Ca3CdSe4 (#123) by r2SCAN+rVV10 shifted to the HSE06 gap => RI (long-wavelength limit) 2.47, high-frequency dielectric constant ε_∞ 6.09, n(589 nm) 2.74, optical anisotropy Δn in the long-wavelength limit 0.028, birefringence Δn at 589 nm 0.018, optical absorption edge at 1 μm⁻¹ (direct transitions only) 2.15 eV
PdPBr3 (#12) by r2SCAN+rVV10 shifted to the HSE06 gap => RI (long-wavelength limit) 2.20, high-frequency dielectric constant ε_∞ 4.84, n(589 nm) 2.37, optical anisotropy Δn in the long-wavelength limit 0.269, birefringence Δn at 589 nm 0.391, optical absorption edge at 1 μm⁻¹ (direct transitions only) 2.55 eV